Calculated properties

crystal & space group & system & method & remark & result \\
\hline
Ta6InSb & Pm-3 & - & r2SCAN & metallic, and in good metals electrons carry most of the heat & Pugh ratio (K/G) 4.47; vl 4.08 km/s; transverse wave speed cT 1.69 km/s; vm 1.91 km/s; Debye temperature 215 K; minimum lattice thermal conductivity κ_min 0.59 W m⁻¹ K⁻¹ \\
CaZnAs2 & P4/nmm & - & r2SCAN & - & unscreened plasma energy of the conduction electrons 5.10 eV; lowest principal unscreened plasma frequency 0.47 eV; lowest plasmon energy 2.01 eV; transparency bandwidth above the plasmon resonance 0.00 eV; percentage of solar radiation absorbed by an opaque slab 50 %; luminous transmittance of a 10 nm thick film 67 % \\
CeFe4Al8 & I4/mmm & - & r2SCAN & - & D(EF) 0.53 per eV per atom \\
KUAu2Sb2 & P-3m1 & - & r2SCAN+rVV10 & - & magnitude of the spin contribution to the uranium magnetic moment in the presence of SOC 2.42 μ_B \\
Ge2S3 & Pnma & - & full matrix elements in PBEsol, on HSE06's bands & - & μh from full matrix elements 39 cm2/V·s \\
La2NiO4 & I4/mmm & - & PBEsol+DMFT & not the ground state & largest persistent d-electron local moment in the paramagnet 1.826 μ_B; largest instantaneous d-electron local moment 1.880 μ_B \\
LaAgCuGe2 & I-4m2 & point defect V_La^0, 25-atom host supercell & r2SCAN & - & average outward movement of the atoms coordinating the defect site -0.010 Å; max. displacement of host atoms 0.056 Å \\
BePtSe3 & C2/m & - & r2SCAN+rVV10 & - & density ρ 6.97 g/cc; formation energy ΔEcp relative to the most competing phases 162 meV/atom; cohesive energy of the solid 4.10 eV per atom \\
Al2GeSe & I-42d & - & HSE06+SOC & - & intrinsic σ/τ at 900 K 0.00020 ×10¹⁸ per Ω m s \\
AuZn12Ga6 & R-3 & - & r2SCAN & - & ε1 at 633 nm -24; imaginary part of the dielectric function at 633 nm 32 \\
ordered KAlSe1.5Te0.5 & C2 & lattice fixed to that of Ag2Al2Se3Te & PBEsol & - & softest optical mode frequency at q = 0 (negative if unstable) -31.92 cm-1; ε∞ (isotropic average) 5.884; orientationally averaged refractive index in the long-wavelength limit 2.426 \\
YCo3Si7 & R-3c & - & r2SCAN & - & resistivity–mean free path product along the worst axis 94.6 ×10⁻¹⁶ Ω m² \\